DFT results

DFT-PBE run on tetragonal BiCsRh2Sb (I4mm) finished: total spin moment per formula unit = 0.00 μB
DFT-r2SCAN run on Fe5Ni7 (C2/m) finished: magnetic moment = 18.80 μB/formula unit
DFT-r2SCAN run on monoclinic CaCo2MgO6 (C2/c) finished: total spin moment per formula unit = 0.00 μB
r2SCAN+U run on La2CoMnO6 (P21/c) finished: magnetic moment per formula unit = 6.0 μB